Simulation summary

According to r2SCAN+U, Na<sub>3</sub>UO<sub>4</sub> in I4/mmm has a magnetic moment of 0.00 Bohr magnetons per atom.